First-principles data

crystal & symmetry & method & mean static permittivity & mean polar phonon [meV] & mean phonon [meV] \\
\hline
Hf-Au-In compound HfAuIn & #216 & r²SCAN & 21.9 & 20 & 15 \\
AgInSnS4 & Imma & r²SCAN & 13.0 & 33 & 23 \\